According to r2SCAN, SrB3C3 in Pm-3n has a resistivity at 300 K of 49.2 μΩ cm. At the r2SCAN level, Y2MgGe2 in P4/mbm shows a resistivity at 300 K of 33.0 μΩ cm. At the r2SCAN level, Y2Rh3Ga in R-3m shows a resistivity at 300 K of 26.0 μΩ cm. According to r2SCAN, Ti2AlC in R-3m has a resistivity at 300 K of 14.5 μΩ cm. In the lab, Ti2AlC (P63/mmc) shows a resistivity of 40 μΩ cm (ceramic). At the r2SCAN level, AgTaW2Mo4 in P4/mmm shows a resistivity at 300 K of 24.8 μΩ cm. At the PBEsol level, SrMgZnIn2 in I-4m2 shows a resistivity at 300 K of 19.5 μΩ cm. At the r2SCAN level, L12 Cu3Ag in Pm-3m shows a resistivity at 300 K of 2.6 μΩ cm. According to PBEsol, MgHf2C in P63/mmc has a resistivity at 300 K of 25.7 μΩ cm. At the PBEsol level, V3InC2 in P63/mmc shows a resistivity at 300 K of 24.8 μΩ cm. At the r2SCAN level, HfNi6Sb in P4/mmm shows a resistivity at 300 K of 29.7 μΩ cm. According to PBEsol, TiVGe2Si2 in F222 (constrained to the TiNbGe2Si2 lattice) has a resistivity at 300 K of 21.4 μΩ cm. According to PBEsol, fcc aluminum has a resistivity at 300 K of 2.3 μΩ cm. Measurements on it find a resistivity of 2.655 μΩ cm (293 K, 99.996% purity). According to r2SCAN, BaSr2Al2Ge2 in Immm has a resistivity at 300 K of 71.6 μΩ cm.